Computed values

| formula | symmetry | functional | remark | net magnetic moment μ [Bohr magnetons per atom] |
|---|---|---|---|---|
| AlGaLi5Mg | R3m, No. 160 | r²SCAN | - | 0.00 |
| Fr2MnNaO4 | P2_1/m, No. 11 | r2SCAN+U | the magnetic order is undecided | 0.25 |
| Cs2F5In | Cmmm, No. 65 | r²SCAN | - | 0.00 |
| Bi3TeBr7 | R3m | HSE06+D3 | - | 0.00 |